crystal; space group; system; method; remark; result
HfZrO4; Pc; Y on Hf's site next to a vacancy of O, an ordered alloy; PBE0; -; "complex binding energy ((Y(Hf)-V(O)) (q = +1) from Y(Hf) (q = -1) + V(O) (q = +2), positive = bound) 0.67 eV; complex binding energy ((Y(Hf)-V(O)) (q = 0) from Y(Hf) (q = -1) + V(O) (q = +1), positive = bound) 0.53 eV; complex binding energy ((Y(Hf)-V(O)) (q = -1) from Y(Hf) (q = -1) + V(O) (q = 0), positive = bound) 0.06 eV; complex binding energy ((Y(Hf)-V(O)) (q = -3) from Y(Hf) (q = -1) + V(O) (q = -2), positive = bound) -0.16 eV"
1T-Gd2CCl2; -; -; r2SCAN+SOC; -; net magnetic moment μ 2.8 μ_B/atom
Zr4MnN2; Cmcm; -; r²SCAN; -; "Neel temperature 514 K; T_MFA 649 K; total magnon bandwidth W_mag 184 meV; maximum spin-wave velocity 84 km s⁻¹; minimum spin-wave velocity 42 km s⁻¹"
Ti3VCrN5; R3m; biaxially strained by +2% in the (0001) plane, cell otherwise fixed; r²SCAN; doubtful; "strain energy per atom 14.85 meV atom⁻¹; half-trace of the in-plane stress tensor (compression negative) 12.29 GPa"